Simulation summary

Mn-Ru-Rh compound Mn₂RuRh [P4/mmm, #123] / DFT-r2SCAN / average Bader volume per Mn atom: 10.2 Å^3 / average Bader volume per Ru atom: 17.0 Å^3 / average Bader volume per Rh atom: 17.1 Å^3
Sc-Zr compound Sc₇Zr₃ [C2/m, #12] / DFT-r2SCAN / average Bader volume per Sc atom: 17.0 Å^3 / average Bader volume per Zr atom: 40.8 Å^3
Zr-Ru-Al compound ZrRu₃Al₂ [P4/mmm, #123] / DFT-r2SCAN / average Bader volume per Zr atom: 12.1 Å^3 / average Bader volume per Ru atom: 21.3 Å^3 / average Bader volume per Al atom: 5.9 Å^3
BiMn6O8(PO4) [F-43m] / r2SCAN+U / average Bader volume per Bi atom: 16.0 Å^3 / average Bader volume per Mn atom: 9.4 Å^3 / average Bader volume per P atom: 2.7 Å^3 / average Bader volume per O atom: 12.8 Å^3
Sc-Ni-Al compound Sc₃Ni₈Al [R3m, #160] / DFT-r2SCAN / average Bader volume per Sc atom: 10.4 Å^3 / average Bader volume per Ni atom: 14.2 Å^3 / average Bader volume per Al atom: 11.3 Å^3
Y-Rh-Cu compound Y₄Rh₂Cu [R3̄m, #166] / DFT-r2SCAN / average Bader volume per Y atom: 17.2 Å^3 / average Bader volume per Rh atom: 34.6 Å^3 / average Bader volume per Cu atom: 21.5 Å^3
Hf-Ga compound HfGa₂ [Cmmm, #65] / DFT-r2SCAN / average Bader volume per Hf atom: 15.2 Å^3 / average Bader volume per Ga atom: 18.2 Å^3
zirconium sulfide Zr₇S₁₂ [P1̄, #2] / DFT-r2SCAN / average Bader volume per Zr atom: 12.9 Å^3 / average Bader volume per S atom: 27.5 Å^3
Er3Ru2Ge3 [Cmcm] / DFT-r2SCAN / average Bader volume per Er atom: 16.4 Å^3 / average Bader volume per Ru atom: 21.5 Å^3 / average Bader volume per Ge atom: 21.1 Å^3
Pd₂P₂O₇ [C2/c, #15] / DFT-r2SCAN / average Bader volume per Pd atom: 17.3 Å^3 / average Bader volume per P atom: 2.8 Å^3 / average Bader volume per O atom: 14.2 Å^3
Hf₃TeBr₇ [Cm, #8] / r2SCAN+rVV10 / average Bader volume per Hf atom: 14.7 Å^3 / average Bader volume per Te atom: 39.8 Å^3 / average Bader volume per Br atom: 34.6 Å^3
magnesium gallium bromide Mg₃Ga₂Br₈ [C2/m, #12] / r2SCAN+rVV10 / average Bader volume per Mg atom: 5.9 Å^3 / average Bader volume per Ga atom: 25.7 Å^3 / average Bader volume per Br atom: 37.7 Å^3
Hf-Ag compound Hf₃Ag [Pm3̄n, #223] / DFT-r2SCAN / average Bader volume per Hf atom: 18.9 Å^3 / average Bader volume per Ag atom: 25.4 Å^3
Ra2HfSe2S2 [I4/mmm] / r2SCAN+rVV10 / average Bader volume per Ra atom: 31.1 Å^3 / average Bader volume per Hf atom: 12.3 Å^3 / average Bader volume per Se atom: 40.3 Å^3 / average Bader volume per S atom: 26.4 Å^3
SnB₂S₄ [Cccm, #66] / DFT-r2SCAN / average Bader volume per Sn atom: 23.4 Å^3 / average Bader volume per B atom: 3.7 Å^3 / average Bader volume per S atom: 25.0 Å^3
orthorhombic YMnO3 [Pnma] / r2SCAN+U / average Bader volume per Y atom: 12.0 Å^3 / average Bader volume per Mn atom: 7.7 Å^3 / average Bader volume per O atom: 12.4 Å^3
potassium copper thorium selenide K₂Cu₂ThSe₄ [C2/m, #12] / r2SCAN+rVV10 / average Bader volume per K atom: 21.3 Å^3 / average Bader volume per Cu atom: 14.6 Å^3 / average Bader volume per Th atom: 21.3 Å^3 / average Bader volume per Se atom: 33.6 Å^3
iron tantalum telluride FeTa₄Te₄ [Pbam, #55] / r2SCAN+rVV10 / average Bader volume per Fe atom: 13.1 Å^3 / average Bader volume per Ta atom: 15.6 Å^3 / average Bader volume per Te atom: 39.7 Å^3
LuTaB4 [Immm] / DFT-r2SCAN / average Bader volume per Lu atom: 11.2 Å^3 / average Bader volume per Ta atom: 12.5 Å^3 / average Bader volume per B atom: 8.8 Å^3
rubidium mercury telluride Rb₂HgTe₂ [Ibam, #72] / r2SCAN+rVV10 / average Bader volume per Rb atom: 31.4 Å^3 / average Bader volume per Hg atom: 26.1 Å^3 / average Bader volume per Te atom: 56.6 Å^3
niobium iridium telluride Nb₂IrTe₆ [C2/m, #12] / r2SCAN+rVV10 / average Bader volume per Ir atom: 19.6 Å^3 / average Bader volume per Nb atom: 15.8 Å^3 / average Bader volume per Te atom: 31.4 Å^3
C₈H₁₀N₂OS [P1̄, #2] / r2SCAN+rVV10 / average Bader volume per C atom: 9.9 Å^3 / average Bader volume per H atom: 5.3 Å^3 / average Bader volume per O atom: 14.4 Å^3 / average Bader volume per N atom: 14.5 Å^3 / average Bader volume per S atom: 30.6 Å^3
yttrium phosphide Y₇P₃ [P6₃mc, #186] / r2SCAN+rVV10 / average Bader volume per Y atom: 22.2 Å^3 / average Bader volume per P atom: 31.6 Å^3
Mg3Rh3Ga [Cmmm] / DFT-r2SCAN / average Bader volume per Mg atom: 6.4 Å^3 / average Bader volume per Rh atom: 26.1 Å^3 / average Bader volume per Ga atom: 16.0 Å^3